{"formula": "Lu4Bi3", "sg": "I-43d", "xc": "DFT (PBEsol)", "unit-cell volume (28 atoms) [Å³]": 747.3}
{"formula": "InGaAlP3", "sg": "P3m1", "xc": "DFT (PBE)", "volume of the conventional unit cell (Z = 1) [Å³]": 135.8, "volume per atom [Å³]": 22.64}
{"formula": "PbFCl-type zirconium oxysulfide", "xc": "DFT (r2SCAN)", "unit cell volume (6 atoms) [Å³]": 82.68}
{"formula": "A15 triniobium aluminide", "xc": "PET-OMAD-S (machine-learned potential)", "volume of the unit cell (8 atoms) [Å³]": 136.3, "volume per atom [Å³]": 17.03}
{"formula": "SnGe₇Pb₄", "sg": "Cm", "xc": "DFT (PBE)", "cell volume [Å³]": 739.5, "number of formula units Z": 2}
{"formula": "CaSnHf₂O₆ (calcium tin hafnium oxide)", "sg": "Amm2", "xc": "DFT (PBEsol)", "unit cell volume (20 atoms) [Å³]": 267.2}
{"formula": "Sr2Au4Zn3Ge", "sg": "P-4m2", "xc": "DFT (r2SCAN)", "volume of the conventional unit cell (10 atoms) [Å³]": 212.6}
{"formula": "Eu2O2(SO4)", "sg": "C2/c", "xc": "DFT (PBE)", "cell volume [Å³]": 463.0, "number of formula units Z": 4, "volume per atom [Å³]": 12.86}
{"formula": "intermetallic ZnHfBi", "sg": "P4/nmm", "xc": "hybrid DFT (HSE06)", "volume of the conventional unit cell (6 atoms) [Å³]": 134.7}
{"formula": "wurtzite zinc oxide", "sg": "P6₃mc", "xc": "hybrid DFT (HSE06)", "unit-cell volume [Å³]": 47.76, "number of formula units Z": 2}
{"formula": "Mg₅(PO₄)₃F", "sg": "P6₃/m", "xc": "DFT (r2SCAN)", "volume of the conventional unit cell [Å³]": 430.5, "number of atoms in the cell": 42, "volume per atom [Å³]": 10.25}
{"formula": "Pb₂CdS₃ (lead cadmium sulfide)", "sg": "P3̄m1", "xc": "r2SCAN+rVV10", "unit cell volume (Z = 1) [Å³]": 144.1, "volume per atom [Å³]": 24.01}
{"formula": "CaF2", "sg": "Pmc21", "xc": "DFT (r2SCAN)", "unit cell volume [Å³]": 85.02, "number of formula units Z": 2}
{"formula": "BaPbF₄ (barium lead fluoride)", "sg": "R3̄m", "xc": "DFT (PBE)", "unit cell volume (hexagonal axes, Z = 3) [Å³]": 345.5}
{"formula": "Mg2ZnHgSeTe3", "sg": "Pm", "xc": "PBE+D3(BJ)", "conventional cell volume [Å³]": 242.3, "number of formula units Z": 1}
{"formula": "InRuO₃ (indium ruthenium oxide)", "sg": "P6₃22", "xc": "DFT (r2SCAN)", "volume of the unit cell (10 atoms) [Å³]": 120.1}